Computed values

According to DFT (PBEsol), a (10-10) surface slab of As2 Cu1 Zr6 (ca. 13 Å thick, in the ordered crystal's own setting, outermost Zr sites occupied by Nb) has a spin polarisation near the Fermi level of 3.39 %.
At the r2SCAN meta-GGA level, Mg2 Ni1 Pd1 (Fm-3m) (lattice fixed to that of Mg2NiCu) shows a spin polarisation near the Fermi level of 0.00 % and a max. atomic spin moment m_s of 0.228 μ_B.